Calculated properties

## ordered Nb<sub>3</sub>As<sub>0.75</sub>P<sub>0.25</sub> (Fm-3), with the lattice vectors of V<sub>12</sub>As<sub>3</sub>P
r2SCAN meta-GGA results
mean nearest-neighbour (NN) spacing: 2.404 Å
mean distance d<sub>avg</sub> of the 14 nearest atoms from the Nb site: 2.722 Å

## ZrCuSi(001) (Pnma), thickness t = 14.4 Å
r2SCAN meta-GGA results
mean nearest-neighbour (NN) spacing: 2.511 Å
slab thickness between the outermost nuclei: 13.52 Å
shortest interatomic contact: 2.374 Å

## ordered SnS<sub>0.2</sub>Se<sub>0.8</sub>(001) (I4/mmm), thickness t = 14.8 Å
r2SCAN meta-GGA results
mean nearest-neighbour (NN) spacing: 2.853 Å
slab thickness between the outermost nuclei: 11.73 Å
shortest interatomic contact: 2.813 Å

## Sr<sub>4</sub>Mg<sub>3</sub>Zn<sub>2</sub>, (110) film, ≈8-Å-thick layer with the outermost Zn substituted by Cd, indices in the ordered crystal's lattice basis
GGA-PBEsol results
mean nearest-neighbour (NN) spacing: 3.084 Å
geometric thickness (center to center of the outermost atoms): 7.885 Å
substituent–host nearest-neighbor distance in the film: 2.892 Å